{"compound": "Pd2PtAg", "space_group": "R-3m", "method": "DFT (r2SCAN)", "V_zz at the Pd nucleus [×10²¹ V/m²]": -3.17, "(V_xx − V_yy)/V_zz at the Pd site": 0.00, "absolute value of the nuclear quadrupole coupling constant of palladium [MHz]": 50.6, "highest nuclear quadrupole resonance frequency of palladium [MHz]": 15.2, "V_zz at the Ag nucleus [×10²¹ V/m²]": -2.72, "(V_xx − V_yy)/V_zz at the Ag site": 0.00}
{"compound": "SnGe2O6", "space_group": "P-31m, No. 162", "method": "SevenNet-l3i5 (machine-learned potential)", "C44 [GPa]": 111.8, "polycrystalline Poisson's ratio ν (Hill average)": 0.260, "speed of sound (longitudinal, polycrystalline) [km s⁻¹]": 7.163, "polycrystalline transverse sound velocity [km s⁻¹]": 4.081, "θ_D from elastic constants [K]": 615.4}
{"compound": "Ca2NBr", "space_group": "R-3m, No. 166", "method": "DFT (r2SCAN)", "modulus of elasticity in shear [GPa]": 40.4, "tensile modulus [GPa]": 99.4, "lateral contraction ratio ν": 0.23, "density [g/cm³]": 3.55, "bulk modulus [GPa]": 60.8, "universal elastic anisotropy index": 0.19}
{"compound": "Sr2Ru2Ge2N", "space_group": "C2/m", "method": "DFT (r2SCAN)", "remark": "metallic, and in good metals electrons carry most of the heat", "bulk modulus divided by modulus of rigidity": 1.78, "longitudinal elastic wave velocity (v_l) [km s⁻¹]": 4.46, "shear wave velocity [km s⁻¹]": 2.53, "v_m [km s⁻¹]": 2.81, "T_Debye [K]": 308, "minimum lattice thermal conductivity κ_min [W m-1 K-1]": 0.72}
{"compound": "ordered AlP0.75As0.25", "space_group": "Amm2, No. 38", "method": "r²SCAN+D3(BJ)", "calculated E_g^dir [eV]": 1.793}
{"compound": "SnKRbCl6", "space_group": "I-4, No. 82", "method": "DFT (r2SCAN)", "C33 [GPa]": 17.59, "C44 [GPa]": 5.45, "polycrystalline Poisson's ratio ν (Hill average)": 0.323, "speed of sound (longitudinal, polycrystalline) [km s⁻¹]": 2.685, "polycrystalline transverse sound velocity [km s⁻¹]": 1.374, "θ_D from elastic constants [K]": 149.6}
{"compound": "U2Tl3RbSe6", "space_group": "C2/m, No. 12", "method": "r²SCAN+rVV10", "energy above the convex hull [meV per atom]": 40, "cohesive energy of the solid [eV per atom]": 4.14, "density [g/cm³]": 7.27, "SOC-corrected formation energy [eV per atom]": -1.094}
{"compound": "hexagonal InErO3", "method": "hybrid DFT (HSE06)", "remark": "4f levels left out", "calculated bandgap [eV]": 3.51}
{"compound": "Ga4AuCu3Ca2", "space_group": "P-4m2, No. 115", "method": "DFT (r2SCAN)", "dip position in the reflection spectrum [nm]": 720, "reflectance at the local minimum of the reflection spectrum [%]": 71}
{"compound": "HgLaMg2P3", "space_group": "P6_3/mmc, No. 194", "method": "PET-MAD-S 1.6 (machine-learned potential)", "minimum optical phonon frequency ω_min at the Γ point (imaginary modes negative) [1/cm]": 13.87}
{"compound": "Pt4S", "space_group": "P-421c", "system": "at 2.5 GPa", "method": "MACE-MPA-0 (machine-learned potential)", "average volume per atom [Å^3/atom]": 15.1}
{"compound": "ordered Cd0.5Zn0.5O", "space_group": "P3m1, No. 156", "method": "DFT (r2SCAN)", "static dielectric constant": 11.4}
{"compound": "lapieite (NiCuSbS3)", "method": "DFT (r2SCAN)", "static dielectric constant": 26.3}
{"compound": "wurtzite-kesterite ZnAg2SiS4", "system": "Vac_Si", "method": "r²SCAN with HSE06 band edges", "remark": "further charges may be stable", "ZPL energy for electron capture by the 0 charge state [eV]": 1.55, "Franck-Condon shift d_FC for capture of an electron by a center of charge 0 [eV]": 1.75, "mean phonon energy of the q → q − 1 electron-capture transition with q = 0 [meV]": 21, "classical barrier for nonradiative electron capture in the 0 charge state [eV]": 0.01}
{"compound": "Sn4BiSb2", "space_group": "R-3m", "method": "r²SCAN+rVV10", "N(E_F) with SOC [per eV per atom]": 0.36}
{"compound": "BaB2C2", "space_group": "I4/mcm, No. 140", "method": "DFT (r2SCAN)", "average volume per atom [Å^3/atom]": 13.3}